{"compound": "AlBP2", "space_group": "R3m", "method": "DFT-PBE", "calculated min. direct gap [eV]": 1.428}
{"compound": "rock-salt AgF", "space_group": "Fm-3m", "method": "DFT-HSE06", "calculated E_g (direct) [eV]": 3.05, "experiment": "smallest direct gap 4.63 eV (single crystal, direct transition at zone centre)"}